DFT results

When CuCeK2F8 (P-1) is calculated with r2SCAN, the conventional cell volume (Z = 1) is 191.2 Å³.